With r²SCAN50, we obtain for cubic CaNaAs (#216) (in the unit cell of NaCaP) a strong-absorption onset (α = 10 μm⁻¹) of 4.928 eV, a reflectance at 589 nm of 13.45 %, a refractive index at a wavelength of 589 nm of 2.158, an extinction coefficient at 589 nm of 0.000, a refractive index at a wavelength of 193 nm of 3.108 and an extinction coefficient at 193 nm of 1.150.
Calculations on trigonal NiRbO6I (#149) (P = 3 GPa) with hybrid DFT (HSE06) yield a strong-absorption onset (α = 10 μm⁻¹) of 3.377 eV, a reflectance at 589 nm of 12.91 %, a refractive index at a wavelength of 589 nm of 2.121, an extinction coefficient at 589 nm of 0.000, a refractive index at a wavelength of 193 nm of 1.673 and an extinction coefficient at 193 nm of 1.076.
Calculations on tetragonal MgK2Cl2I2 (#139) with QSGW yield a strong-absorption onset (α = 10 μm⁻¹) of 7.990 eV, a reflectance at 589 nm of 6.180 %, a refractive index at a wavelength of 589 nm of 1.662, an extinction coefficient at 589 nm of 0.000, a refractive index at a wavelength of 193 nm of 1.906 and an extinction coefficient at 193 nm of 0.000.
Calculations on orthorhombic In4BP3As2 (#44) with hybrid DFT (HSE06) yield a strong-absorption onset (α = 10 μm⁻¹) of 2.288 eV, a reflectance at 589 nm of 33.78 %, a refractive index at a wavelength of 589 nm of 3.741, an extinction coefficient at 589 nm of 0.348, a refractive index at a wavelength of 193 nm of 1.628 and an extinction coefficient at 193 nm of 2.648.
With HSEsol, we obtain for tetragonal Pb4CaTe5 (#87) a strong-absorption onset (α = 10 μm⁻¹) of 1.793 eV, a reflectance at 589 nm of 57.77 %, a refractive index at a wavelength of 589 nm of 6.430, an extinction coefficient at 589 nm of 2.387, a refractive index at a wavelength of 193 nm of 0.872 and an extinction coefficient at 193 nm of 1.574.
Calculations on cubic Mg4Se3O (#221) with DFT (r2SCAN) yield a strong-absorption onset (α = 10 μm⁻¹) of 3.872 eV, a reflectance at 589 nm of 17.96 %, a refractive index at a wavelength of 589 nm of 2.471, an extinction coefficient at 589 nm of 0.015, a refractive index at a wavelength of 193 nm of 3.108 and an extinction coefficient at 193 nm of 1.976.
Calculations on cubic TiSrO3 (+3% [001]/[110] shear strain) with DFT (r2SCAN) yield a strong-absorption onset (α = 10 μm⁻¹) of 3.052 eV, a reflectance at 589 nm of 19.01 %, a refractive index at a wavelength of 589 nm of 2.546, an extinction coefficient at 589 nm of 0.000, a refractive index at a wavelength of 193 nm of 1.633 and an extinction coefficient at 193 nm of 0.816. As measured, unstrained TiSrO3 (Pm-3m) has a refractive index of 2.49 (average index, visible).
With DFT-PBEsol, we obtain for tetragonal ZrHfSi2O8 (#111) a strong-absorption onset (α = 10 μm⁻¹) of 4.970 eV, a reflectance at 589 nm of 16.51 %, a refractive index at a wavelength of 589 nm of 2.369, an extinction coefficient at 589 nm of 0.001, a refractive index at a wavelength of 193 nm of 2.808 and an extinction coefficient at 193 nm of 1.044.
With r²SCAN+rVV10, we obtain for rhombohedral BiAgSe2 (P = 6 GPa) a strong-absorption onset (α = 10 μm⁻¹) of 1.596 eV, a reflectance at 589 nm of 60.66 %, a refractive index at a wavelength of 589 nm of 6.893, an extinction coefficient at 589 nm of 2.792, a refractive index at a wavelength of 193 nm of 1.073 and an extinction coefficient at 193 nm of 1.617.
With mTASK, we obtain for orthorhombic InB4N5 (#44) a strong-absorption onset (α = 10 μm⁻¹) of 4.942 eV, a reflectance at 589 nm of 14.29 %, a refractive index at a wavelength of 589 nm of 2.216, an extinction coefficient at 589 nm of 0.000, a refractive index at a wavelength of 193 nm of 2.314 and an extinction coefficient at 193 nm of 0.467.